Computed values

[r2SCAN meta-GGA] Zr4AlC3 (space group P63/mmc): optical reflectivity R at 450 nm = 46 %, optical reflectivity R at 550 nm = 46 %, optical reflectivity R at 633 nm = 50 %, optical reflectivity R at 650 nm = 50 %
[r2SCAN meta-GGA] YIrGa4Al (space group P4/mmm): optical reflectivity R at 450 nm = 47 %, optical reflectivity R at 550 nm = 56 %, optical reflectivity R at 633 nm = 57 %, optical reflectivity R at 650 nm = 57 %
[r2SCAN meta-GGA] La3NiIn11 (space group P4/mmm): optical reflectivity R at 450 nm = 66 %, optical reflectivity R at 550 nm = 70 %, optical reflectivity R at 633 nm = 70 %, optical reflectivity R at 650 nm = 70 %
[r2SCAN meta-GGA] CMgSc₂Y (space group P4/mmm): optical reflectivity R at 450 nm = 48 %, optical reflectivity R at 550 nm = 49 %, optical reflectivity R at 633 nm = 43 %, optical reflectivity R at 650 nm = 43 %
[r2SCAN meta-GGA] Au₅Bi₂Ge (space group Cm): optical reflectivity R at 450 nm = 64 %, optical reflectivity R at 550 nm = 67 %, optical reflectivity R at 633 nm = 65 %, optical reflectivity R at 650 nm = 65 %
[r2SCAN meta-GGA] LaNi₂Si₄Y (space group Amm2): optical reflectivity R at 450 nm = 46 %, optical reflectivity R at 550 nm = 48 %, optical reflectivity R at 633 nm = 49 %, optical reflectivity R at 650 nm = 49 %
[r2SCAN meta-GGA] N₄ZnZr₈ (space group I4/m): optical reflectivity R at 450 nm = 45 %, optical reflectivity R at 550 nm = 50 %, optical reflectivity R at 633 nm = 53 %, optical reflectivity R at 650 nm = 53 %
[r2SCAN meta-GGA] CoIn₂Sc₆ (space group P6̄2m): optical reflectivity R at 450 nm = 45 %, optical reflectivity R at 550 nm = 43 %, optical reflectivity R at 633 nm = 50 %, optical reflectivity R at 650 nm = 50 %
[r2SCAN meta-GGA] NiPt₂Sr₂ (space group Immm): optical reflectivity R at 450 nm = 45 %, optical reflectivity R at 550 nm = 48 %, optical reflectivity R at 633 nm = 47 %, optical reflectivity R at 650 nm = 46 %
[r2SCAN meta-GGA] PuNi3-type Ir₃Y: optical reflectivity R at 450 nm = 58 %, optical reflectivity R at 550 nm = 62 %, optical reflectivity R at 633 nm = 66 %, optical reflectivity R at 650 nm = 66 %
[r2SCAN meta-GGA] Fe5CoPt2 (space group I4/mmm): optical reflectivity R at 450 nm = 54 %, optical reflectivity R at 550 nm = 55 %, optical reflectivity R at 633 nm = 59 %, optical reflectivity R at 650 nm = 60 %
[r2SCAN meta-GGA] Pd4Si (space group P4/nbm): optical reflectivity R at 450 nm = 51 %, optical reflectivity R at 550 nm = 57 %, optical reflectivity R at 633 nm = 62 %, optical reflectivity R at 650 nm = 63 %
[r2SCAN meta-GGA] CaWB4 (space group P6/mmm): optical reflectivity R at 450 nm = 42 %, optical reflectivity R at 550 nm = 42 %, optical reflectivity R at 633 nm = 48 %, optical reflectivity R at 650 nm = 49 %
[r2SCAN meta-GGA] Ca₆FO₅ (space group C2/m): optical reflectivity R at 450 nm = 3 %, optical reflectivity R at 550 nm = 0.0 %, optical reflectivity R at 633 nm = 5 %, optical reflectivity R at 650 nm = 10 %
[r2SCAN meta-GGA] BCoRu₂Zr (space group P4/mmm): optical reflectivity R at 450 nm = 55 %, optical reflectivity R at 550 nm = 50 %, optical reflectivity R at 633 nm = 49 %, optical reflectivity R at 650 nm = 49 %
[r2SCAN meta-GGA] Ca₂Pd₂Si (space group Fdd2): optical reflectivity R at 450 nm = 47 %, optical reflectivity R at 550 nm = 55 %, optical reflectivity R at 633 nm = 58 %, optical reflectivity R at 650 nm = 59 %
[r2SCAN meta-GGA] Cu₅Pd₂Si (space group Pbam): optical reflectivity R at 450 nm = 54 %, optical reflectivity R at 550 nm = 59 %, optical reflectivity R at 633 nm = 66 %, optical reflectivity R at 650 nm = 67 %
[r2SCAN meta-GGA] CuFeHfZr (space group F4̄3m): optical reflectivity R at 450 nm = 43 %, optical reflectivity R at 550 nm = 47 %, optical reflectivity R at 633 nm = 50 %, optical reflectivity R at 650 nm = 50 %
[r2SCAN meta-GGA] La₃Pt₄Sc₇ (space group C2/m): optical reflectivity R at 450 nm = 48 %, optical reflectivity R at 550 nm = 55 %, optical reflectivity R at 633 nm = 57 %, optical reflectivity R at 650 nm = 58 %
[r²SCAN+rVV10] AuSb3 (space group R-3m): optical reflectivity R at 450 nm = 88 %, optical reflectivity R at 550 nm = 88 %, optical reflectivity R at 633 nm = 88 %, optical reflectivity R at 650 nm = 88 %
[r2SCAN meta-GGA] Au₂Sn₃Y₂ (space group Cmcm): optical reflectivity R at 450 nm = 58 %, optical reflectivity R at 550 nm = 61 %, optical reflectivity R at 633 nm = 64 %, optical reflectivity R at 650 nm = 64 %
[r2SCAN meta-GGA] SrCu5Ge2 (space group Immm): optical reflectivity R at 450 nm = 39 %, optical reflectivity R at 550 nm = 59 %, optical reflectivity R at 633 nm = 68 %, optical reflectivity R at 650 nm = 69 %
[r2SCAN meta-GGA] Au₂PuSi₂ (space group I4/mmm): optical reflectivity R at 450 nm = 48 %, optical reflectivity R at 550 nm = 49 %, optical reflectivity R at 633 nm = 48 %, optical reflectivity R at 650 nm = 49 %
[r2SCAN meta-GGA] AuBa₂Ga₃In₄ (space group P4̄m2): optical reflectivity R at 450 nm = 59 %, optical reflectivity R at 550 nm = 59 %, optical reflectivity R at 633 nm = 60 %, optical reflectivity R at 650 nm = 60 %
[r2SCAN meta-GGA] Rb2PaTe3O12 (space group R-3m): optical reflectivity R at 450 nm = 12 %, optical reflectivity R at 550 nm = 9 %, optical reflectivity R at 633 nm = 8 %, optical reflectivity R at 650 nm = 7 %
[r²SCAN+rVV10] PbSe₂Sn (space group P4/mmm): optical reflectivity R at 450 nm = 63 %, optical reflectivity R at 550 nm = 58 %, optical reflectivity R at 633 nm = 53 %, optical reflectivity R at 650 nm = 52 %
[r2SCAN meta-GGA] AlNbNi₆ (space group P6̄m2): optical reflectivity R at 450 nm = 60 %, optical reflectivity R at 550 nm = 61 %, optical reflectivity R at 633 nm = 64 %, optical reflectivity R at 650 nm = 64 %
[r2SCAN meta-GGA] MgPdRhY (space group F4̄3m): optical reflectivity R at 450 nm = 44 %, optical reflectivity R at 550 nm = 56 %, optical reflectivity R at 633 nm = 64 %, optical reflectivity R at 650 nm = 66 %
[r2SCAN meta-GGA] MgGa3Al2 (space group Cmmm): optical reflectivity R at 450 nm = 90 %, optical reflectivity R at 550 nm = 87 %, optical reflectivity R at 633 nm = 88 %, optical reflectivity R at 650 nm = 87 %
[r2SCAN meta-GGA] Hf₄N₅Nb (space group I4/m): optical reflectivity R at 450 nm = 75 %, optical reflectivity R at 550 nm = 83 %, optical reflectivity R at 633 nm = 84 %, optical reflectivity R at 650 nm = 85 %
[r2SCAN meta-GGA] AgAu₂In₂ (space group Pmmn): optical reflectivity R at 450 nm = 63 %, optical reflectivity R at 550 nm = 65 %, optical reflectivity R at 633 nm = 71 %, optical reflectivity R at 650 nm = 73 %
[r2SCAN meta-GGA] C₇MoSc₁₂ (space group R3̄): optical reflectivity R at 450 nm = 34 %, optical reflectivity R at 550 nm = 42 %, optical reflectivity R at 633 nm = 42 %, optical reflectivity R at 650 nm = 44 %